Computed values

Formula  Space group  Theory  Highest vibration at Γ, without the longitudinal shift [cm⁻¹]  Lowest optical vibration [cm⁻¹]  Frequency of Ba in step with its own copies [cm⁻¹]
Ba2Pr7P6  R-3m  r²SCAN+rVV10  294  19  37